1. Pr3WO6Cl3 (P63/m): r²SCAN shifted to the HSE06 gap refractive index perpendicular to the c axis at 589 nm 2.10, index of refraction along c at a wavelength of 589 nm 2.19
2. Cs₃Sm₂TbTe₆ (C2/m, monoclinic): r²SCAN+rVV10 shifted to the HSE06 gap refractive index at 589 nm normal to the ab plane 2.63, na(589 nm) 2.87, refractive index at 589 nm for light polarized along b 2.87
3. LaAu2O4 (I41/a): r²SCAN shifted to the HSE06 gap refractive index perpendicular to the c axis at 589 nm 2.49, index of refraction along c at a wavelength of 589 nm 2.93
4. PaGeMoO₆ (P3̄1c, trigonal): r²SCAN+U shifted to the HSE06 gap refractive index perpendicular to the c axis at 589 nm 2.29, index of refraction along c at a wavelength of 589 nm 2.15
5. Na₄SnSi₂Se₆ (C2, monoclinic): r²SCAN shifted to the HSE06 gap refractive index at 589 nm normal to the ab plane 2.61, refractive index at 589 nm for light polarized along b 2.78, na(589 nm) 2.79
6. K₂NiCl₅ (I4mm, tetragonal): r²SCAN+U+rVV10 shifted to the HSE06 gap refractive index perpendicular to the c axis at 589 nm 1.43, index of refraction along c at a wavelength of 589 nm 1.33
7. C₁₀H₈Cl₂O₃ (Cc, monoclinic): r²SCAN+rVV10 shifted to the HSE06 gap refractive index at 589 nm for light polarized along b 1.58, RI at 589 nm (49° from the c axis) 1.84, n (λ = 589 nm, E at 31° to a) 2.14
8. CsTlZnBr₄ (P2₁/m, monoclinic): r²SCAN shifted to the HSE06 gap with spin–orbit coupling refractive index at 589 nm for light polarized along b 1.94, n (λ = 589 nm, E at 44° to a) 1.98, RI at 589 nm (21° from the c axis) 2.00
9. LiGdS₂ (I4₁/amd, tetragonal): r²SCAN shifted to the HSE06 gap refractive index perpendicular to the c axis at 589 nm 2.51, index of refraction along c at a wavelength of 589 nm 2.48
10. Rh(O2)F4 (P-1): r²SCAN+rVV10 shifted to the HSE06 gap RI at 589 nm (30° from the c axis) 0.84, n (λ = 589 nm, E at 37° to a) 1.57, refractive index n at 32° from [010] (λ = 589 nm) 1.79
11. RbInSnCl₄ (I4mm, tetragonal): r²SCAN+rVV10 shifted to the HSE06 gap refractive index perpendicular to the c axis at 589 nm 2.82, index of refraction along c at a wavelength of 589 nm 2.10
12. NaMnCrF₆ (P321, trigonal): r²SCAN+U shifted to the HSE06 gap refractive index perpendicular to the c axis at 589 nm 1.50, index of refraction along c at a wavelength of 589 nm 1.48
13. C₁₂H₁₂CoN₁₀O₂ (P2₁/c, monoclinic): r²SCAN+rVV10 shifted to the HSE06 gap RI at 589 nm (32° from the c axis) 1.49, refractive index at 589 nm for light polarized along b 1.89, n (λ = 589 nm, E at 23° to a) 1.95
14. AgScP2S6 (P-31c): r²SCAN+rVV10 shifted to the HSE06 gap refractive index perpendicular to the c axis at 589 nm 2.76, index of refraction along c at a wavelength of 589 nm 2.43
15. Ba2AgO3 (Immm): r²SCAN shifted to the HSE06 gap na(589 nm) 2.03, refractive index at 589 nm for light polarized along b 0.18, index of refraction along c at a wavelength of 589 nm 2.47
16. KLiAg2Cl4 (I222): r²SCAN+rVV10 shifted to the HSE06 gap na(589 nm) 1.91, refractive index at 589 nm for light polarized along b 1.89, index of refraction along c at a wavelength of 589 nm 1.81
17. K₂HfI₂Br₄ (I4/mmm, tetragonal): r²SCAN+rVV10 shifted to the HSE06 gap refractive index perpendicular to the c axis at 589 nm 2.01, index of refraction along c at a wavelength of 589 nm 2.06
18. RbV(HPO3)2 (Cmc21): r²SCAN+U shifted to the HSE06 gap na(589 nm) 1.71, refractive index at 589 nm for light polarized along b 1.68, index of refraction along c at a wavelength of 589 nm 1.62
19. CsCeIn₂I₆ (R3, rhombohedral): r²SCAN+U shifted to the HSE06 gap refractive index perpendicular to the c axis at 589 nm 2.02, index of refraction along c at a wavelength of 589 nm 2.01
20. ZnPaBr6 (C2/m): r²SCAN+rVV10 shifted to the HSE06 gap refractive index at 589 nm for light polarized along b 1.93, RI at 589 nm (52° from the c axis) 2.00, n (λ = 589 nm, E at 33° to a) 2.01
21. Ca₃La₄O₉ (R3, rhombohedral): r²SCAN shifted to the HSE06 gap refractive index perpendicular to the c axis at 589 nm 1.95, index of refraction along c at a wavelength of 589 nm 1.92
22. Ca3C3Se (P3m1): r²SCAN shifted to the HSE06 gap refractive index perpendicular to the c axis at 589 nm 2.35, index of refraction along c at a wavelength of 589 nm 3.20
23. LaAtBr₂ (P2₁/m, monoclinic): r²SCAN shifted to the HSE06 gap with spin–orbit coupling na(589 nm) 2.24, refractive index at 589 nm for light polarized along b 2.38, refractive index at 589 nm normal to the ab plane 2.40
24. CrVO4-type titanium(III) orthophosphate: r²SCAN+U shifted to the HSE06 gap na(589 nm) 1.78, refractive index at 589 nm for light polarized along b 1.91, index of refraction along c at a wavelength of 589 nm 1.85